Computed values

| crystal | space group | functional | theoretical absorption onset relative to the band gap [eV] | photon energy at which the direct absorption coefficient reaches 10 μm⁻¹ [eV] | coefficient of direct absorption for 589 nm light [per μm] | theoretical maximum power conversion efficiency of a 0.5 μm thick solar cell from direct absorption [%] |
|---|---|---|---|---|---|---|
| AlNaK2Sb2 | Ibam | r2SCAN+rVV10 shifted to the HSE06 gap | 0.46 | 2.32 | 1.1 | 16.9 |
| NbCoSr3O7 | Cm | r2SCAN+U shifted to the HSE06 gap | 1.02 | 3.27 | 0.012 | 7.0 |
| Cr3SeI6Br | P3m1 | r2SCAN+U+rVV10 shifted to the HSE06 gap | 0.32 | 2.00 | 22 | 22.6 |
| Li4NiPtO6 | C2 | r2SCAN+U shifted to the HSE06 gap | 0.26 | 2.56 | 0.00 | 11.4 |
| MnHfTiO6 | P42nm | r2SCAN+U shifted to the HSE06 gap | 0.65 | 3.48 | 0.00 | 3.3 |
| AuCsSe2 | Cmcm | r2SCAN+rVV10 shifted to the HSE06 gap | 0.56 | 2.79 | 0.50 | 14.6 |
| SrGeF | R-3m | r2SCAN shifted to the HSE06 gap | 0.54 | 1.89 | 16 | 20.9 |
| ordered GeTe0.25Se0.75 | Pmn21 | r2SCAN+rVV10 shifted to the HSE06 gap | 0.10 | 1.22 | 97 | 27.1 |
| LaYPdSe3 | P21/m | r2SCAN shifted to the HSE06 gap | 0.40 | 2.35 | 7.2 | 9.8 |
| La2NiInO6 | P21/c | r2SCAN+U shifted to the HSE06 gap | 0.41 | 2.40 | 0.00 | 14.2 |
| VS3 | P21/m | r2SCAN+rVV10 shifted to the HSE06 gap | 0.50 | 2.78 | 3.5 | 16.1 |
| CeTl2F6 | Immm | r2SCAN shifted to the HSE06 gap | 0.18 | 2.97 | 0.00 | 6.3 |
| P (elemental phosphorus) | Amm2 | r2SCAN+rVV10 shifted to the HSE06 gap | 0.41 | 2.32 | 3.6 | 19.1 |
| PuNa2SbSe4 | P2/m | r2SCAN+rVV10 shifted to the HSE06 gap | 0.58 | 2.96 | 8.1 | 16.8 |
| CaSrSi | P4/nmm | r2SCAN shifted to the HSE06 gap | 0.12 | 1.30 | 12 | 25.9 |
| K2NaNpBr8 | P2/m | r2SCAN+rVV10 shifted to the HSE06 gap | 0.03 | 3.29 | 1.2 | 10.3 |